Computed values

WFe3Al2 (P4/mmm) was studied in r2SCAN meta-GGA, where its atomic volume equals 12.8 A^3/atom. Within r2SCAN+rVV10, Tl2PbZrTe4 (C2/c) is found to have an atomic volume of 33.3 A^3/atom. CuAsBrCl6 (P1) was studied in r2SCAN+rVV10, where its atomic volume equals 27.9 A^3/atom. Within r2SCAN+rVV10, MoSn3Te8 (P3m1) (remark: doubtful: it relaxed to a cell whose proportions differ from the given one's by over 8%) is found to have an atomic volume of 30.8 A^3/atom.